| compound | space group | functional | remark | result |
|---|---|---|---|---|
| rhombohedral Ge1 In1 Te3 | R-3 | r²SCAN + spin-orbit coupling | The undoped crystal's own electrons and holes change the coefficient by 10 μV/K or more up to 10¹⁹ per cm³ at 900 K, and the second set's often at heavier doping and lower temperature too. Those values hang on the gap, and on giving electrons and holes the same relaxation time. r2SCAN usually makes a gap too narrow. HSE06 gives these bands a gap of 0.95 eV | intrinsic σ/τ at 600 K 0.0063 ×10¹⁸ per Ω m s; intrinsic σ/τ at 900 K 0.14 ×10¹⁸ per Ω m s |
| monoclinic Cd1 P1 Sb1 Sn1 | Cc | r²SCAN + spin-orbit coupling | The undoped crystal's own electrons and holes change the coefficient by 10 μV/K or more up to 10¹⁸ per cm³ at 600 K and up to 10¹⁹ at 900 K, and the second set's often at heavier doping and lower temperature too. Those values, of which some even have their sign reversed, hang on the gap, and on giving electrons and holes the same relaxation time. r2SCAN usually makes a gap too narrow. HSE06 gives these bands a gap of 0.56 eV | intrinsic σ/τ at room temperature 0.0051 ×10¹⁸ per Ω m s; intrinsic σ/τ at 600 K 0.17 ×10¹⁸ per Ω m s; intrinsic σ/τ at 900 K 0.69 ×10¹⁸ per Ω m s |
| monoclinic S1 Se2 Sn4 Te1 | P2/m | HSE06 + spin-orbit coupling | - | intrinsic σ/τ at room temperature 11 ×10¹⁸ per Ω m s; intrinsic σ/τ at 600 K 14 ×10¹⁸ per Ω m s; intrinsic σ/τ at 900 K 18 ×10¹⁸ per Ω m s |
| monoclinic Cd1 Hg2 S3 | Cc | r²SCAN + spin-orbit coupling | The undoped crystal's own electrons and holes change the coefficient by 10 μV/K or more up to 10¹⁹ per cm³ at 600 K and up to 10¹⁹ at 900 K, and the second set's often at heavier doping and lower temperature too. Those values, of which some even have their sign reversed, hang on the gap, and on giving electrons and holes the same relaxation time. r2SCAN usually makes a gap too narrow. HSE06 gives these bands a gap of 0.94 eV | σ/τ (undoped, best-conducting axis, 300 K) 0.0025 ×10¹⁸ per Ω m s; σ/τ (undoped, best-conducting axis, 600 K) 0.17 ×10¹⁸ per Ω m s; σ/τ (undoped, best-conducting axis, 900 K) 0.81 ×10¹⁸ per Ω m s; electrical conductivity divided by relaxation time (undoped, second-best conducting axis, 300 K) 0.0025 ×10¹⁸ per Ω m s; electrical conductivity divided by relaxation time (undoped, second-best conducting axis, 600 K) 0.17 ×10¹⁸ per Ω m s; electrical conductivity divided by relaxation time (undoped, second-best conducting axis, 900 K) 0.80 ×10¹⁸ per Ω m s |
| TiBe | Pm-3m | r²SCAN + spin-orbit coupling | The undoped crystal's own electrons and holes change the coefficient by 10 μV/K or more up to 10²¹ per cm³ at 300 K, up to 10²¹ at 600 K and up to 10²¹ at 900 K, and the second set's often at heavier doping and lower temperature too. Those values hang on the overlap, and on giving electrons and holes the same relaxation time. HSE06 gives these bands no gap | intrinsic σ/τ at room temperature 120 ×10¹⁸ per Ω m s; intrinsic σ/τ at 600 K 120 ×10¹⁸ per Ω m s; intrinsic σ/τ at 900 K 130 ×10¹⁸ per Ω m s |
| SrIr2P2 | P3221 | r²SCAN + spin-orbit coupling | The undoped crystal's own electrons and holes change the coefficient by 10 μV/K or more up to 10¹⁸ per cm³ at 300 K, up to 10²⁰ at 600 K and up to 10²⁰ at 900 K, and the second set's often at heavier doping and lower temperature too. Those values, of which some even have their sign reversed, hang on the gap, and on giving electrons and holes the same relaxation time. r2SCAN usually makes a gap too narrow. HSE06 gives these bands a gap of 0.51 eV | intrinsic σ/τ at room temperature 0.026 ×10¹⁸ per Ω m s; intrinsic σ/τ at 600 K 1.0 ×10¹⁸ per Ω m s; intrinsic σ/τ at 900 K 3.9 ×10¹⁸ per Ω m s |
| monoclinic Ru1 S1 Sb1 | P2<sub>1</sub>/c | r²SCAN + spin-orbit coupling | The undoped crystal's own electrons and holes change the coefficient by 10 μV/K or more up to 10¹⁹ per cm³ at 900 K, and the second set's often at heavier doping and lower temperature too. Those values hang on the gap, and on giving electrons and holes the same relaxation time. r2SCAN usually makes a gap too narrow. HSE06 gives these bands a gap of 1.49 eV | intrinsic σ/τ at 600 K 0.00043 ×10¹⁸ per Ω m s; intrinsic σ/τ at 900 K 0.025 ×10¹⁸ per Ω m s |
| orthorhombic Cu2 S3 Si1 | Imm2 | HSE06 + spin-orbit coupling | - | a-axis electrical conductivity per relaxation time σ/τ of the undoped material at 600 K 0.00050 ×10¹⁸ per Ω m s; a-axis electrical conductivity per relaxation time σ/τ of the undoped material at 900 K 0.034 ×10¹⁸ per Ω m s; relaxation-time-normalized electrical conductivity of the undoped crystal parallel to the b axis at 600 K 5.8e-05 ×10¹⁸ per Ω m s; relaxation-time-normalized electrical conductivity of the undoped crystal parallel to the b axis at 900 K 0.0033 ×10¹⁸ per Ω m s; ratio of c-axis electrical conductivity to relaxation time at 600 K without doping 6.1e-05 ×10¹⁸ per Ω m s; ratio of c-axis electrical conductivity to relaxation time at 900 K without doping 0.0041 ×10¹⁸ per Ω m s |
| tetragonal Ag2 La2 O2 Se1 Te1 | P4mm | r²SCAN + spin-orbit coupling | - | intrinsic σ/τ at 900 K 0.00045 ×10¹⁸ per Ω m s |
| tetragonal Ba1 Ge3 Mg4 | P4/mmm | HSE06 + spin-orbit coupling | - | a-axis electrical conductivity per relaxation time σ/τ of the undoped material at room temperature 17 ×10¹⁸ per Ω m s; a-axis electrical conductivity per relaxation time σ/τ of the undoped material at 600 K 22 ×10¹⁸ per Ω m s; a-axis electrical conductivity per relaxation time σ/τ of the undoped material at 900 K 29 ×10¹⁸ per Ω m s; ratio of c-axis electrical conductivity to relaxation time at 600 K without doping 18 ×10¹⁸ per Ω m s; ratio of c-axis electrical conductivity to relaxation time at 900 K without doping 22 ×10¹⁸ per Ω m s |
| sulvanite-type copper niobium sulfide | - | r²SCAN + spin-orbit coupling | - | intrinsic σ/τ at 900 K 0.00019 ×10¹⁸ per Ω m s |
| NaCuO | I4/mmm | r²SCAN + spin-orbit coupling | The holes are so heavy that they may hop rather than move in bands, which the calculation assumes | a-axis electrical conductivity per relaxation time σ/τ of the undoped material at 900 K 0.00083 ×10¹⁸ per Ω m s; ratio of c-axis electrical conductivity to relaxation time at 900 K without doping 0.00031 ×10¹⁸ per Ω m s |
| triclinic Li1 Mo1 S2 | P-1 | HSE06 + spin-orbit coupling | - | σ/τ (undoped, best-conducting axis, 900 K) 0.0015 ×10¹⁸ per Ω m s; electrical conductivity divided by relaxation time (undoped, second-best conducting axis, 900 K) 0.00064 ×10¹⁸ per Ω m s; undoped σ/τ along the least conducting axis at 900 K 0.00024 ×10¹⁸ per Ω m s |
| Sn5SeS4 | C2/m | r²SCAN + spin-orbit coupling | The undoped crystal's own electrons and holes change the coefficient by 10 μV/K or more up to 10¹⁹ per cm³ at 300 K, up to 10²⁰ at 600 K and up to 10²⁰ at 900 K, and the second set's often at heavier doping and lower temperature too. Those values, of which some even have their sign reversed, hang on the gap, and on giving electrons and holes the same relaxation time. r2SCAN usually makes a gap too narrow. HSE06 gives these bands a gap of 0.13 eV | σ/τ (undoped, best-conducting axis, 300 K) 0.68 ×10¹⁸ per Ω m s; σ/τ (undoped, best-conducting axis, 600 K) 5.9 ×10¹⁸ per Ω m s; σ/τ (undoped, best-conducting axis, 900 K) 14 ×10¹⁸ per Ω m s; electrical conductivity divided by relaxation time (undoped, second-best conducting axis, 300 K) 0.66 ×10¹⁸ per Ω m s; electrical conductivity divided by relaxation time (undoped, second-best conducting axis, 600 K) 5.8 ×10¹⁸ per Ω m s; electrical conductivity divided by relaxation time (undoped, second-best conducting axis, 900 K) 14 ×10¹⁸ per Ω m s |
| Mg3BN3 | P4/mmm | HSE06 + spin-orbit coupling | - | a-axis electrical conductivity per relaxation time σ/τ of the undoped material at 900 K 0.0085 ×10¹⁸ per Ω m s; ratio of c-axis electrical conductivity to relaxation time at 900 K without doping 0.0025 ×10¹⁸ per Ω m s |
| tetragonal In2 P1 Sb1 | I-42d | HSE06 + spin-orbit coupling | - | intrinsic σ/τ at 600 K 0.0030 ×10¹⁸ per Ω m s; intrinsic σ/τ at 900 K 0.054 ×10¹⁸ per Ω m s |
| orthorhombic Ba3 Cr1 O6 | Cmc2<sub>1</sub> | HSE06 + spin-orbit coupling | The electrons are so heavy that they may hop rather than move in bands, which the calculation assumes | intrinsic σ/τ at 900 K 0.00014 ×10¹⁸ per Ω m s |
| KP | P212121 | r²SCAN + spin-orbit coupling | - | a-axis electrical conductivity per relaxation time σ/τ of the undoped material at 900 K 0.0037 ×10¹⁸ per Ω m s; relaxation-time-normalized electrical conductivity of the undoped crystal parallel to the b axis at 900 K 0.00044 ×10¹⁸ per Ω m s; ratio of c-axis electrical conductivity to relaxation time at 900 K without doping 0.00097 ×10¹⁸ per Ω m s |
| monoclinic Ge2 Pt1 Se2 Te2 | C2/m | r²SCAN + spin-orbit coupling | The undoped crystal's own electrons and holes change the coefficient by 10 μV/K or more up to 10¹⁸ per cm³ at 300 K, up to 10¹⁹ at 600 K and up to 10²⁰ at 900 K, and the second set's often at heavier doping and lower temperature too. Those values, of which some even have their sign reversed, hang on the gap, and on giving electrons and holes the same relaxation time. r2SCAN usually makes a gap too narrow. HSE06 gives these bands a gap of 0.40 eV | undoped σ/τ along the least conducting axis at room temperature 0.057 ×10¹⁸ per Ω m s; undoped σ/τ along the least conducting axis at 600 K 0.74 ×10¹⁸ per Ω m s; undoped σ/τ along the least conducting axis at 900 K 2.9 ×10¹⁸ per Ω m s |
| trigonal Mg1 N2 Zn2 | P-3m1 | r²SCAN + spin-orbit coupling | The undoped crystal's own electrons and holes change the coefficient by 10 μV/K or more up to 10¹⁸ per cm³ at 600 K and up to 10¹⁹ at 900 K, and the second set's often at heavier doping and lower temperature too. Those values, of which some even have their sign reversed, hang on the gap, and on giving electrons and holes the same relaxation time. r2SCAN usually makes a gap too narrow. HSE06 gives these bands a gap of 1.45 eV | intrinsic σ/τ at 600 K 0.0073 ×10¹⁸ per Ω m s; intrinsic σ/τ at 900 K 0.12 ×10¹⁸ per Ω m s |
| Sr2Ca2BiSbO | I4mm | r²SCAN + spin-orbit coupling | The undoped crystal's own electrons and holes change the coefficient by 10 μV/K or more up to 10¹⁸ per cm³ at 900 K, and the second set's often at heavier doping and lower temperature too. Those values hang on the gap, and on giving electrons and holes the same relaxation time. r2SCAN usually makes a gap too narrow. HSE06 gives these bands a gap of 0.90 eV | intrinsic σ/τ at 600 K 0.0031 ×10¹⁸ per Ω m s; intrinsic σ/τ at 900 K 0.057 ×10¹⁸ per Ω m s |
| α-magnesium bismuthide | - | HSE06 + spin-orbit coupling | - | a-axis electrical conductivity per relaxation time σ/τ of the undoped material at room temperature 22 ×10¹⁸ per Ω m s; a-axis electrical conductivity per relaxation time σ/τ of the undoped material at 600 K 25 ×10¹⁸ per Ω m s; a-axis electrical conductivity per relaxation time σ/τ of the undoped material at 900 K 30 ×10¹⁸ per Ω m s; ratio of c-axis electrical conductivity to relaxation time at room temperature without doping 35 ×10¹⁸ per Ω m s; ratio of c-axis electrical conductivity to relaxation time at 600 K without doping 37 ×10¹⁸ per Ω m s; ratio of c-axis electrical conductivity to relaxation time at 900 K without doping 40 ×10¹⁸ per Ω m s |
| orthorhombic Bi2 Mg1 Sr2 | Cmc2<sub>1</sub> | HSE06 + spin-orbit coupling | - | a-axis electrical conductivity per relaxation time σ/τ of the undoped material at room temperature 7e-05 ×10¹⁸ per Ω m s; a-axis electrical conductivity per relaxation time σ/τ of the undoped material at 600 K 0.026 ×10¹⁸ per Ω m s; a-axis electrical conductivity per relaxation time σ/τ of the undoped material at 900 K 0.28 ×10¹⁸ per Ω m s; relaxation-time-normalized electrical conductivity of the undoped crystal parallel to the b axis at 600 K 0.018 ×10¹⁸ per Ω m s; relaxation-time-normalized electrical conductivity of the undoped crystal parallel to the b axis at 900 K 0.14 ×10¹⁸ per Ω m s |
| WO3 | P4/nmm | HSE06 + spin-orbit coupling | - | a-axis electrical conductivity per relaxation time σ/τ of the undoped material at 900 K 0.00089 ×10¹⁸ per Ω m s |
| orthorhombic P1 Zn1 | Pbca | HSE06 + spin-orbit coupling | - | a-axis electrical conductivity per relaxation time σ/τ of the undoped material at 900 K 0.0021 ×10¹⁸ per Ω m s; relaxation-time-normalized electrical conductivity of the undoped crystal parallel to the b axis at 900 K 0.0021 ×10¹⁸ per Ω m s; ratio of c-axis electrical conductivity to relaxation time at 900 K without doping 0.0023 ×10¹⁸ per Ω m s |
| zinc-blende indium phosphide | - | r²SCAN + spin-orbit coupling | - | intrinsic σ/τ at 600 K 0.00014 ×10¹⁸ per Ω m s; intrinsic σ/τ at 900 K 0.0083 ×10¹⁸ per Ω m s |
| monoclinic chromium diphosphide | C2/m | HSE06 + spin-orbit coupling | - | intrinsic σ/τ at room temperature 79 ×10¹⁸ per Ω m s; intrinsic σ/τ at 600 K 79 ×10¹⁸ per Ω m s; intrinsic σ/τ at 900 K 80 ×10¹⁸ per Ω m s |
| trigonal Mo3 Se6 Te2 W1 | P3m1 | r²SCAN + spin-orbit coupling | The undoped crystal's own electrons and holes change the coefficient by 10 μV/K or more up to 10¹⁸ per cm³ at 600 K and up to 10²⁰ at 900 K, and the second set's often at heavier doping and lower temperature too. Those values, of which some even have their sign reversed, hang on the gap, and on giving electrons and holes the same relaxation time. r2SCAN usually makes a gap too narrow. HSE06 gives these bands a gap of 0.83 eV | a-axis electrical conductivity per relaxation time σ/τ of the undoped material at room temperature 7.5e-05 ×10¹⁸ per Ω m s; a-axis electrical conductivity per relaxation time σ/τ of the undoped material at 600 K 0.051 ×10¹⁸ per Ω m s; a-axis electrical conductivity per relaxation time σ/τ of the undoped material at 900 K 0.53 ×10¹⁸ per Ω m s |
| trigonal As1 Ga1 Ge1 S1 | P3m1 | r²SCAN + spin-orbit coupling | The undoped crystal's own electrons and holes change the coefficient by 10 μV/K or more up to 10¹⁸ per cm³ at 900 K, and the second set's often at heavier doping and lower temperature too. Those values hang on the gap, and on giving electrons and holes the same relaxation time. r2SCAN usually makes a gap too narrow. HSE06 gives these bands a gap of 1.50 eV | intrinsic σ/τ at 600 K 0.00015 ×10¹⁸ per Ω m s; intrinsic σ/τ at 900 K 0.011 ×10¹⁸ per Ω m s |
| tetragonal Hf1 Mg1 Pt2 Sb2 | I-42d | HSE06 + spin-orbit coupling | - | intrinsic σ/τ at room temperature 0.10 ×10¹⁸ per Ω m s; intrinsic σ/τ at 600 K 0.53 ×10¹⁸ per Ω m s; intrinsic σ/τ at 900 K 1.3 ×10¹⁸ per Ω m s |
| monoclinic copper germanium sulfide | Cc | HSE06 + spin-orbit coupling | - | σ/τ (undoped, best-conducting axis, 600 K) 6.1e-05 ×10¹⁸ per Ω m s; σ/τ (undoped, best-conducting axis, 900 K) 0.0058 ×10¹⁸ per Ω m s; electrical conductivity divided by relaxation time (undoped, second-best conducting axis, 600 K) 3.2e-05 ×10¹⁸ per Ω m s; electrical conductivity divided by relaxation time (undoped, second-best conducting axis, 900 K) 0.0030 ×10¹⁸ per Ω m s; undoped σ/τ along the least conducting axis at 600 K 3e-05 ×10¹⁸ per Ω m s; undoped σ/τ along the least conducting axis at 900 K 0.0027 ×10¹⁸ per Ω m s |
| hexagonal lithium arsenide | P6<sub>3</sub>/mmc | r²SCAN + spin-orbit coupling | The undoped crystal's own electrons and holes change the coefficient by 10 μV/K or more up to 10¹⁸ per cm³ at 900 K, and the second set's often at heavier doping and lower temperature too. Those values hang on the gap, and on giving electrons and holes the same relaxation time. r2SCAN usually makes a gap too narrow. HSE06 gives these bands a gap of 1.08 eV | intrinsic σ/τ at 600 K 0.00042 ×10¹⁸ per Ω m s; intrinsic σ/τ at 900 K 0.018 ×10¹⁸ per Ω m s |